TiTaGe2Si2 (space group F222) | DFT-PBE | volume of the conventional unit cell: 370.8 Å³ | number of atoms in the cell: 24
WAl3N4 (space group P-6m2) | DFT-PBE | volume of the conventional unit cell (8 atoms): 73.21 Å³ | volume per atom: 9.151 Å³
AsCa4ClSe2 (space group #139) | DFT-PBEsol | volume of the conventional unit cell (16 atoms): 402.6 Å³
BBaCO6Sc (space group #161) | DFT-PBE | volume of the conventional unit cell (hexagonal axes): 799.2 Å³ | number of formula units Z: 6
F5K2NaRb2 (space group #12) | DFT-r2SCAN | volume of the conventional unit cell: 375.9 Å³ | number of formula units Z: 2 | volume per atom: 18.80 Å³
ordered Sn0.5Ge0.5 (space group #186) | GFN1-xTB (tight binding) | volume of the conventional unit cell (4 atoms): 113.1 Å³ | volume per atom: 28.27 Å³
F23Li15Na8 (space group #2) | r2SCAN+rVV10 | volume of the conventional unit cell: 459.1 Å³ | number of formula units Z: 1
As4Ba3P (space group #62) | r2SCAN+rVV10 | volume of the conventional unit cell (Z = 4): 960.6 Å³
AlMgPt2Sr (space group #119) | SevenNet-0 (machine-learned potential) | volume of the conventional unit cell (10 atoms): 210.4 Å³
AgBr2Cs (space group #63) | optB86b-vdW | volume of the conventional unit cell: 531.2 Å³ | number of formula units Z: 4
Ti2TaRu4Si (space group P4/mmm) | DFT-r2SCAN | volume of the conventional unit cell: 113.3 Å³ | number of atoms in the cell: 8 | volume per atom: 14.16 Å³
Ti2AgSi2 (space group P4/mbm) | DFT-r2SCAN | volume of the conventional unit cell: 152.6 Å³ | number of formula units Z: 2 | volume per atom: 15.26 Å³
klockmannite CuSe | vdW-DF-cx | volume of the conventional unit cell (Z = 6): 237.1 Å³
Ba3CaS4 (space group Pmma) | SevenNet-l3i5 (machine-learned potential) | volume of the conventional unit cell: 504.0 Å³ | number of atoms in the cell: 16 | volume per atom: 31.50 Å³
NaCl-type BrRb | rev-vdW-DF2 | volume of the conventional unit cell: 324.6 Å³ | number of atoms in the cell: 8 | volume per atom: 40.57 Å³
AuSb3Sn2 (space group #8) | MACE-MPA-0 (machine-learned potential) | volume of the conventional unit cell: 823.8 Å³ | number of atoms in the cell: 24
CrN5OP2Si (space group #8) | DFT-r2SCAN | volume of the conventional unit cell: 177.2 Å³ | number of formula units Z: 2 | volume per atom: 8.860 Å³
Hf3Pd4P3 (space group Pnma) | DFT-r2SCAN | volume of the conventional unit cell (40 atoms): 620.8 Å³
PbSb2O6-type O6Sb2Sr (space group #162) | PET-OMat-S (machine-learned potential) | volume of the conventional unit cell (Z = 1): 135.6 Å³
Mg2Se4TeZn3 (space group #44) | DFT-PBEsol | volume of the conventional unit cell: 499.6 Å³ | number of formula units Z: 2 | volume per atom: 24.98 Å³
bulk Janus 3R-MoSSe | PBE+D3(BJ) | volume of the conventional unit cell (hexagonal axes): 164.4 Å³ | number of atoms in the cell: 9 | volume per atom: 18.27 Å³
GeP2Pb (space group #122) | PET-OMAD-S (machine-learned potential) | volume of the conventional unit cell (Z = 4): 375.8 Å³
NbAl5 (space group Cm) | SevenNet-l3i5 (machine-learned potential) | volume of the conventional unit cell (12 atoms): 196.8 Å³
CdK2 (space group #191) | MACE-MPA-0 (machine-learned potential) | volume of the conventional unit cell: 141.0 Å³ | number of atoms in the cell: 3
CaCs2Se4Zn2 (space group #12) | PET-OMAD-S+D3(BJ) (machine-learned potential) | volume of the conventional unit cell (Z = 2): 483.8 Å³
Au2GaSb (space group I-42d) | DFT-PBEsol | volume of the conventional unit cell: 340.3 Å³ | number of atoms in the cell: 16
Ba6GeO2 (space group C2/m) | r2SCAN+rVV10 | volume of the conventional unit cell: 681.5 Å³ | number of formula units Z: 2
AsGa4PSb2 (space group #8) | DFT-PBEsol | volume of the conventional unit cell: 395.8 Å³ | number of atoms in the cell: 16 | volume per atom: 24.74 Å³
Mo4Re2TaTi (space group #166) | PET-MAD-S 1.6 (machine-learned potential) | volume of the conventional unit cell (hexagonal axes): 374.0 Å³ | number of atoms in the cell: 24
GaAl5As6 (space group P3m1) | PET-OMat-S+D3(BJ) (machine-learned potential) | volume of the conventional unit cell (Z = 1): 273.7 Å³
MnCo5Zn2 (space group I4/mmm) | DFT-r2SCAN | volume of the conventional unit cell (Z = 2): 185.6 Å³
Co2Sn3 (space group P-3m1) | DFT-PBEsol | volume of the conventional unit cell: 86.47 Å³ | number of atoms in the cell: 5 | volume per atom: 17.29 Å³